According to DFT (r2SCAN), the Hf_Zr–Zr_Hf double antisite in Zr4HfN4 (space group I4/m) (charge: 0) has an energy to exchange two nearby atoms of -0.05 eV.

According to DFT (r2SCAN), the La_Y–Y_La double antisite in YLaO3 (space group Ibca) (charge: 0) has an energy to exchange two nearby atoms of -0.12 eV.

At the DFT (r2SCAN) level, the Gd_Ru–Ru_Gd double antisite in Ru2Gd5O12 (space group C2/m) (charge: 0) shows an energy to exchange two nearby atoms of 3.28 eV.

According to DFT (r2SCAN), the Ba_Sr–Sr_Ba double antisite in Sr4Ba3O7 (space group Immm) (charge: 0) has an energy to exchange two nearby atoms of -0.24 eV.

At the DFT (r2SCAN) level, the Be_Si–Si_Be double antisite in wurtzite-derived BeSiN2 (charge: 0) shows an energy to exchange two nearby atoms of 1.82 eV.

According to DFT (r2SCAN), the Cu_Si–Si_Cu double antisite in dehydrated dioptase (CuSiO3) (charge: 0) has an energy to exchange two nearby atoms of 4.58 eV.

At the DFT (r2SCAN) level, the La_Zn–Zn_La double antisite in ZnLa2O4 (space group Pnma) (charge: 0) (remark: ends as another defect, in which an exchanged atom lies far from the site that it was given) shows an energy to exchange two nearby atoms of 2.55 eV.

At the DFT (r2SCAN) level, the Nb_Ti–Ti_Nb double antisite in NbTi7N8 (space group Fm-3m) (charge: 0) shows an energy to exchange two nearby atoms of -0.06 eV.

At the DFT (r2SCAN) level, the As_Ni–Ni_As double antisite in Ni2CaAs2 (space group I4/mmm) (charge: 0) shows an energy to exchange two nearby atoms of 2.25 eV.

According to DFT (r2SCAN), the Rh_Ti–Ti_Rh double antisite in RhTiSi (space group Pnma) (charge: 0) has an energy to exchange two nearby atoms of 1.42 eV.

At the DFT (r2SCAN) level, Cu and In on each other's sites in LaCuIn (space group P-62m) (charge: 0) shows an energy to exchange two nearby atoms of 0.87 eV.

At the DFT (r2SCAN) level, the Mg_Nb–Nb_Mg double antisite in Nb2MgS4 (space group Pnnm) (charge: 0) shows an energy to exchange two nearby atoms of 3.50 eV.

At the DFT (r2SCAN) level, the La_Sc–Sc_La double antisite in Cu2ScLa (space group P4/mmm) (charge: 0) shows an energy to exchange two nearby atoms of 0.58 eV.

At the DFT (r2SCAN) level, As and Cu on each other's sites in CuAsSe (space group Pbcn) (charge: 0) shows an energy to exchange two nearby atoms of 1.22 eV.

According to DFT (r2SCAN), N and V on each other's sites in V8N (space group P42/mnm) (charge: 0) (remark: ends as another defect, in which an exchanged atom lies far from the site that it was given) has an energy to exchange two nearby atoms of 6.32 eV.

At the DFT (r2SCAN) level, the Ge_Ni–Ni_Ge double antisite in Ni21Ge2B6 (space group Fm-3m) (charge: 0) shows an energy to exchange two nearby atoms of 1.20 eV.

According to DFT (r2SCAN), the Ni_Ti–Ti_Ni double antisite in NiTiP (space group Pnma) (charge: 0) has an energy to exchange two nearby atoms of 2.29 eV.